DFT results

With r2SCAN+U, we obtain for monoclinic MnF<sub>3</sub> (space group No. 15) a unit cell volume of 202.4 Å³ and a number of formula units Z of 4.

With PBEsol, we obtain for monoclinic Cd<sub>5</sub>S<sub>3</sub>Se<sub>2</sub> (space group No. 8) a unit cell volume of 522.3 Å³ and a number of atoms in the cell of 20.